We ran r2SCAN meta-GGA on VSbO4 (Pnna) (remark: elastically unstable) and found that its single-crystal elastic constant C44 is 57.4 GPa, its single-crystal elastic constant C55 is -2.3 GPa and its single-crystal elastic constant C66 is 25.8 GPa.
We ran r2SCAN meta-GGA on tetragonal PuCe$_{4}$N$_{5}$ (I4/mmm) and found that its magnetic moment on the plutonium atom is 4.37 μ_B.
When Ag2Au4In (I4/mmm) is calculated with r2SCAN meta-GGA, the L* (CIELAB colour) is 92, the CIELAB a* (+ red, − green) is -4, the CIE 1976 b* coordinate is 15 and the CIE 1976 a,b chroma is 15.
We ran HSE06 hybrid DFT on a complex of an As substitutional on N and F at an interstitial site in hexagonal GaN (remark: As_N–F_i can rearrange into a lower defect; the host may rearrange around As_N–F_i(+3)) and found that its metastable (3+/2+) defect level above the top of the valence band is 1.05 eV and its metastable (3+/2+) defect level below the bottom of the conduction band is 2.15 eV.